Computed values

Formula; Symmetry; Functional; Result
Y6CuTe2; P-62m, No. 189; r2SCAN+rVV10; cell volume V (9 atoms) 241.4 Å³
D019 Fe3Ga; -; LDA; "cell volume V (8 atoms) 87.61 Å³; volume per atom 10.95 Å³"
Ni3Sn5Sb; P2/m, No. 10; r2SCAN; "cell volume V 373.9 Å³; number of formula units Z 2"
C3H10ClN3S; P-1, No. 2; r2SCAN+rVV10; "cell volume V 348.1 Å³; number of atoms in the cell 36"
CoCuAs; P4/nmm, No. 129; r2SCAN; "cell volume V 78.72 Å³; number of formula units Z 2; volume per atom 13.12 Å³"
NdMnSi; P4/nmm; r2SCAN; cell volume V (Z = 2) 125.9 Å³
Ba3Ca3Cr2N8; P2_12_12_1, No. 19; r2SCAN; "cell volume V 1078 Å³; number of formula units Z 4"
Hg2Zn2Se3Te; C2, No. 5; PBEsol; "cell volume V 426.6 Å³; number of atoms in the cell 16"
Pd; Fm-3m, No. 225; PBEsol; "cell volume V 58.20 Å³; number of atoms in the cell 4"
HgAlCl4; P-1, No. 2; r2SCAN+rVV10; cell volume V (Z = 2) 316.8 Å³
GeSiN2O; Cm; SevenNet-0 (machine-learned potential); "cell volume V (20 atoms) 261.3 Å³; volume per atom 13.07 Å³"
RuPtPdNi; Pmmm; PBEsol; "cell volume V (Z = 1) 53.52 Å³; volume per atom 13.38 Å³"